Computed values

When AlFeSrSe₄ in P4/nbm, no. 125 is calculated with DFT-HSE06 (remark: another spin order may be lower), the total magnetic moment is 5.00 μB/formula unit.
We ran DFT-r2SCAN on GaBa₂Se₃ in P2₁, no. 4 and found that its net moment is 0.00 μB/formula unit.
We ran r2SCAN+rVV10 on NbPSe in Immm, no. 71 and found that its magnetic moment per formula unit is 0.00 μB.
We ran DFT-r2SCAN on Nb₇Sr₆O₂₁ in R3̄, no. 148 and found that its magnetic moment is 0.00 μB per formula unit.
When NiLa₂O₃F₂ in Cccm, no. 66 is calculated with DFT-r2SCAN, the net magnetic moment is 0.00 μB/formula unit.
When Sn₂Sr₅Ge in Fmmm, no. 69 is calculated with DFT-r2SCAN, the net magnetic moment is 0.00 μB/formula unit.
We ran DFT-r2SCAN on OsTa₂B₂ in P4/mnc, no. 128 and found that its net moment is 0.00 μB/formula unit.
We ran r2SCAN+rVV10 on Mn₂As in P4/nmm, no. 129 and found that its net magnetic moment per formula unit is 0.98 μB.
We ran r2SCAN+rVV10 on Mg₂KCsF₆ in Cmcm, no. 63 and found that its total spin moment per formula unit is 0.00 μB.
When W5FeB18 in P3m1 is calculated with DFT-r2SCAN, the net magnetic moment is 2.00 μB/formula unit.
We ran r2SCAN+rVV10 on ThBiAs in I4/mmm and found that its magnetic moment per formula unit is 0.00 μB.
We ran DFT-r2SCAN on Zn₂Mg₂CsP₃ in P4̄m2, no. 115 and found that its net moment per formula unit is 0.00 μB.
We ran DFT-HSE06 on GaCeO₃ in Pm3̄m, no. 221 (remark: another spin order may be lower) and found that its total spin moment is 1.0 μB/formula unit.
When Cs2V3O8 in P4bm is calculated with r2SCAN+U (remark: the magnetic order is undecided), the magnetic moment is 1.00 μB per formula unit.
We ran DFT-HSE06 on Pt₂FeCo in I4̄m2, no. 119 (remark: not the ground state) and found that its net moment is 1.13 μB per formula unit.
We ran PBE+U on AlGaMn₄O₇ in P6₃/mmc, no. 194 and found that its net moment is 0.00 μB/formula unit.
When K2S2 in Immm is calculated with r2SCAN+rVV10, the total magnetic moment is 0.00 μB per formula unit.
When Hf21TlGe2C14Sb12 in R-3 is calculated with DFT-r2SCAN, the net moment per formula unit is 0.00 μB.
We ran DFT-r2SCAN on In₄Fe₃ in C2/m, no. 12 and found that its total magnetic moment per formula unit is 0.00 μB.
When Mn₂C in I4/m, no. 87 is calculated with DFT-r2SCAN, the magnetic moment is 5.51 μB/formula unit.
When TaFeTe₄ in P6̄m2, no. 187 is calculated with rev-vdW-DF2 (remark: another spin order may be lower), the total magnetic moment is 1.70 μB/formula unit.
We ran DFT-r2SCAN on PdFe₃ in P6̄m2, no. 187 (remark: another spin order may be lower) and found that its total spin moment is 8.94 μB per formula unit.
We ran r2SCAN+rVV10 on OsNa₂Cl₆ in R3̄, no. 148 and found that its magnetic moment is 0.00 μB per formula unit.
We ran DFT-r2SCAN on BiPbKTeO₆ in P1, no. 1 and found that its net moment is 0.00 μB per formula unit.